| formula | symmetry | system | functional | result |
|---|---|---|---|---|
| MnNiIO6 | C2/c | - | HSE06 | largest sphere-integrated Mn moment magnitude 3.56 μB; largest sphere-integrated Ni moment magnitude 1.67 μB |
| lithium tantalate(011) surface | Pnma | terminated by half a layer of O over half a layer of Li, half a layer of O and TaO, from the bulk band edges | HSE06 | surface electron affinity χ 4.49 eV |
| Al2In3P3As2 | R3m | under biaxial strain of -3.6% in the (0001) plane, other dimensions fixed | r2SCAN | electron band mass 0.34 mₑ |
| V4Ca3SrO12 | Pm | - | r²SCAN+U and HSE06 | frequency of the most intense IR-active phonon 223 1/cm; band strength A of the most intense IR absorption 5648 km/mol; summed IR intensity ΣI_IR 37816 km/mol; ω_LO,max 834 1/cm |
| Ni8B3C | P422 | (110) plane strained biaxially by +1.2% | SevenNet-l3i5 (machine-learned potential) | strain energy per atom 2.896 meV per atom; mean in-plane stress σ_∥ (positive = tensile) 4.351 GPa |
| ScY3O6 | Ia-3 | Sc-on-Y antisite defect, in the growth regime where the defect forms most readily | r²SCAN with HSE06 band edges | defect formation energy ΔH_D,q (q = -1, E_F = E_V) 5.34 eV; defect formation energy ΔH_D,q (q = -2, E_F = E_V) 10.74 eV |
| Rh9LaSr2 | R-3m | - | r2SCAN | plasma energy ħω_p 3.31 eV; RMS Fermi velocity 3.01 ×10⁵ m/s; ρ_0 × λ 15.3 ×10⁻¹⁶ Ω m²; ħω_p,min 2.08 eV; max. plasma freq. 3.77 eV; ρ_0λ along the best axis 12.3 ×10⁻¹⁶ Ω m² |
| Co2Ti13 | P-1 | - | r2SCAN | average volume per atom 16.2 Å3/atom |
| TiFe3Bi3SrO12 | P1 | - | r²SCAN+U | formation energy from the elements -2.00 eV per atom |
| BaSrZr2SeS5 | Pmc21 | - | HSE06 | net magnetic moment μ 0.00 μB per atom |
| SnInF5 | Immm | - | HSE06 | calculated band gap 3.64 eV |
| scandium(III) selenide | R-3 | - | LDA | average volume per atom 23.1 Å3/atom |
| Y6C2O2N | C2/m | - | r2SCAN | second-order elastic constant C44 74.9 GPa; second-order elastic constant C55 78.6 GPa; second-order elastic constant C66 90.7 GPa; second-order elastic constant C15 6.0 GPa; second-order elastic constant C25 -8.3 GPa; second-order elastic constant C35 -0.3 GPa |
| CoNi2Rh | Ama2 | - | r2SCAN | ρ × λ (worst axis) 9.00 ×10⁻¹⁶ Ω m²; spin polarisation of the current 44 % |
| Ru6Nb7B8 | P6/m | - | r2SCAN | resistivity ρ at 300 K 76.0 micro-ohm cm |
| Na2K3RbP2 | P3m1 | - | r²SCAN-L | formation energy from the elements -0.37 eV per atom |